Calculated properties

Q: What does DFT (r2SCAN) give for Heusler ScNi2Ga?
A: The shortest Ni–Ga bond length is 2.59 Å and the shortest Sc–Ni bond length is 2.59 Å.

Q: What does r2SCAN with HSE06 band edges give for a sulfur-for-nitrogen substitution (SN) in Be2PN3 [Cmc21] (Wyckoff site 8b, x = 0.16, y = 0.17, z = 0.38, growth conditions minimizing the defect formation energy)?
A: The E_form at the VBM (q = +1) is -0.14 eV, the E_form at the VBM (q = 0) is 4.94 eV, the E_form at the VBM (q = -1) is 10.08 eV, the E_form at the VBM (q = -2) is 16.07 eV and the E_form at the VBM (q = -3) is 21.81 eV.